| compound | space group | case | theory | remark | result |
|---|---|---|---|---|---|
| GaNiW6 | Pm-3, #200 | - | r2SCAN | - | crystal density 17.01 g/cm^3; average nearest-neighbor distance ⟨d_NN⟩ 2.539 angstrom; a-axis lattice constant 4.936 angstrom; average W-site bond length (14 nearest neighbors) 2.868 angstrom |
| TiHfAs2 | P6_3mc, #186 | - | r2SCAN | - | interband ε_2 at 3 eV 13; interband ε_2 at 5 eV 9.8 |
| P2Se3 | P2_1/c, #14 | - | HSE06 | - | calculated electronic band gap of a single layer 2.85 eV |
| Sc4In3Si | Pmm2 | - | r2SCAN | - | reflectance at 450 nm 43 %; reflectance at 550 nm 46 %; reflectance at 633 nm 44 %; reflectance at 650 nm 43 % |
| Al3Ga2NiLu3 | P-62m, #189 | - | SCAN | - | mean density of states in a window of roughly ±0.2 eV centred on E_F 0.253 states/eV per atom |
| BiAu | Cmcm, #63 | - | r2SCAN | - | optical dielectric constant (real part, 633 nm) -14; imaginary part of the dielectric function at 633 nm 22 |
| Pb2ZrSnO6 | P4/mmm | - | HSE06 | doubtful: it includes the strain energy of another functional's geometry | E_form -1.97 eV per atom |
| ReSeTe | Pm, #6 | - | vdW-DF3-opt1 | - | mean density of states in a window of roughly ±0.2 eV centred on E_F 0.288 states/eV per atom |
| Ta2ZrC3 | Immm, #71 | - | Eliashberg theory (on r²SCAN's linear response, with PBEsol's spin-orbit correction) | - | Sommerfeld coefficient γ (r2SCAN, SOC-corrected where applicable) 6.77 mJ/(mol K²); anisotropic Eliashberg T_c (r2SCAN, with any spin-orbit correction) 6.9 K; EPC constant λ 0.71; T_c (isotropic Migdal–Eliashberg) 6.7 K; relative width of the superconducting gap distribution on the Fermi surface in r2SCAN, with any spin-orbit coupling correction 28 %; defect-free London length λ_L calculated with r2SCAN, including the spin-orbit correction if any 38 nm |
| TlRbIBr | P4/mmm, #123 | - | r²SCAN+rVV10 shifted to the HSE06 gap | - | index of refraction at 589 nm for light polarized perpendicular to the c-axis 1.98; refractive index at 589 nm for light polarized along c 2.16 |
| Al2Rh2MnTi2Mg | P-4m2, #115 | - | r2SCAN | metallic, and in good metals electrons carry most of the heat | B/G ratio 2.21; longitudinal sound velocity 6.12 km s⁻¹; transverse elastic wave velocity v_t 3.25 km s⁻¹; average acoustic velocity 3.63 km s⁻¹; θ_Debye 440 K; lower limit of lattice thermal conductivity 1.2 W/m·K |
| VTiC | Cm, #8 | - | r2SCAN | - | calculated bandgap 0.00 eV |
| CrTaF6 | I4/mmm | (112) surface, ending in half a plane of F over F, from the bulk band edges | r2SCAN | - | surface IP 4.08 eV |
| Hf4C2SeS | P-6m2 | - | r2SCAN | - | n(Hf 5d) per atom summed over filled states 3.0; n(C 2p) per atom summed over filled states 3.4; barycentre of the filled part of the C 2p band referenced to the Fermi energy -4.11 eV; n(Se 4p) per atom summed over filled states 4.5; barycentre of the filled part of the Se 4p band referenced to the Fermi energy -5.18 eV; n(S 3p) per atom summed over filled states 4.6 |
| AlFeCa2AsO3 | P4/nmm, #129 | - | r2SCAN | - | n(As 4p) per atom summed over filled states 4.3; barycentre of the filled part of the As 4p band referenced to the Fermi energy -3.63 eV; n(O 2p) per atom summed over filled states 5.3; barycentre of the filled part of the O 2p band referenced to the Fermi energy -4.77 eV |
| HfTi2CrN4 | R3m, #160 | at p = 2 GPa | PBEsol+DMFT | - | calculated bandgap 0.00 eV |
| Ge24Ga12Te64 glass | - | - | r2SCAN | a learned potential made the glass | static dielectric constant ε_0 22.667 |
| M'-YTaO4 | P2/c | electrons | HSE06+SOC | - | largest ratio of power factor to scattering time at 300 K 11 ×10¹⁰ W/(m K² s); largest ratio of power factor to scattering time at 600 K 23 ×10¹⁰ W/(m K² s); largest ratio of power factor to scattering time at 900 K 30 ×10¹⁰ W/(m K² s) |
| Hf4NS5 | C2/m, #12 | - | r2SCAN | - | reflectance at 450 nm 38 %; reflectance at 550 nm 47 %; reflectance at 633 nm 47 %; reflectance at 650 nm 46 % |
| Tc3ReTl2O16 | I-4, #82 | - | r²SCAN+rVV10 | - | V/N 14.9 Å³/atom |
| AlNi4U | F-43m, #216 | - | PBEsol+SOC | - | calculated bandgap 0.00 eV |
| CoAcSrO4 | Ama2, #40 | - | r²SCAN+U | - | magnitude of the spin contribution to the cobalt magnetic moment in the presence of SOC 2.02 Bohr magnetons; net spin magnetic moment including spin–orbit interaction 2.00 μB per formula unit |
| interface of Ge with ZnSSe (Se fraction 0.6875), (110) orientation, at the in-plane lattice constant of Ge | - | - | HSE06+SOC | - | VBO (Ge − ZnS0.3125Se0.6875) 1.647 eV; calculated band gap E_g of Ge 0.716 eV; calculated band gap E_g of ZnS0.3125Se0.6875 2.382 eV |
| Sn4Sr4O11 | P1, #1 | - | r2SCAN | - | C11 173 GPa; C12 56.2 GPa; C13 65.1 GPa; C22 189 GPa; C23 69.3 GPa; C33 197 GPa |
| La2GeI2 | P-3m1, #164 | - | r²SCAN+rVV10 and r²SCAN | - | Fröhlich α (electrons) 0.974; polaron binding energy for electrons 20 meV; polaronic electron mass 0.46 m0; mean LO phonon frequency ω_LO 20 meV |
| LuPdIn | P-62m | - | r2SCAN | - | reflectance at 450 nm 48 %; reflectance at 550 nm 49 %; reflectance at 633 nm 54 %; reflectance at 650 nm 54 % |
| SnCrSe3 | R-3, #148 | - | r²SCAN+rVV10 | - | net spin moment 0.60 μ_B/atom |
| NbV4Ge4 | I4/m, #87 | - | PBEsol | - | wavenumber of the lowest-lying optical phonon at the Brillouin zone centre (negative if imaginary) -96.56 1/cm |
| CdZnO2 | Pna21 | Cd on Zn's site | DD-RSH-CAM | further charges may be stable | (+2/0) defect level above the top of the valence band 0.06 eV; (+2/0) defect level below the bottom of the conduction band 2.40 eV |
| AgPt(PO4)2 | P-1 | - | r2SCAN | - | bulk resistivity times mean free path along the axis where the product is largest 267 ×10⁻¹⁶ Ω m²; spin polarisation of the current -100 % |
| IrLiCl6 | C2, #5 | - | r²SCAN+rVV10 | - | magnitude of the spin contribution to the iridium magnetic moment in the presence of SOC 0.64 Bohr magnetons |
| Dy2CdGe2 | P4/mbm | - | HSE06 | - | undoped electrical conductivity over relaxation time at 300 K 200 ×10¹⁸ per Ω m s; undoped electrical conductivity over relaxation time at 600 K 200 ×10¹⁸ per Ω m s; undoped electrical conductivity over relaxation time at 900 K 200 ×10¹⁸ per Ω m s |